Computed values

Within MACE-MPA-0+D3(BJ) (machine-learned potential), trigonal SrRuTeO6 in P312, No. 149 is found to have a cell volume (9 atoms) of 130.0 Å³. Within DFT-r2SCAN, CoReN2 in Pmm2 is found to have a cell volume (8 atoms) of 85.68 Å³. tetragonal Nb4WSi3 in I4/mcm, No. 140 was studied in PET-OMat-S (machine-learned potential), where its cell volume (Z = 4) equals 508.6 Å³. Within DFT-r2SCAN, hexagonal BaB2C6 in P6/mmm, No. 191 is found to have a cell volume of 121.5 Å³ and a number of atoms in the cell of 9. orthorhombic Cs4PbSe3 in Amm2, No. 38 was studied in DFT-PBE, where its cell volume equals 749.6 Å³ and its number of formula units Z equals 2. YAuGe in P63mc was studied in DFT (LDA), where its cell volume equals 118.6 Å³ and its number of atoms in the cell equals 6. Within DFT-HSE06, cubic La6Al2O in Fm-3m, No. 225 is found to have a cell volume (Z = 4) of 1050 Å³. orthorhombic CuBiS2 in Fdd2, No. 43 was studied in MACE-MPA-0 (machine-learned potential), where its cell volume equals 707.4 Å³ and its number of formula units Z equals 8. rhombohedral OsP6O12 in R-3, No. 148 was studied in r²SCAN+D3(BJ), where its cell volume (hexagonal axes) equals 805.5 Å³ and its number of atoms in the cell equals 57. gray tin (tin) was studied in DFT (LDA), where its cell volume (8 atoms) equals 274.4 Å³. monoclinic NbIr2 in C2/m, No. 12 was studied in BEEF-vdW, where its cell volume (Z = 4) equals 188.4 Å³. Within DFT-r2SCAN, Ca6BiAsN2 in Fm-3m is found to have a cell volume (Z = 4) of 892.8 Å³ and a volume per atom of 22.32 Å³.